1. Cs2 Ga1 I4 K1 [No. 10]: r2SCAN+rVV10 shifted to the HSE06 gap n(589 nm) at 38° from c 1.95, index of refraction at 19° to the a-axis for a wavelength of 589 nm 1.96, n_b(589 nm) 1.97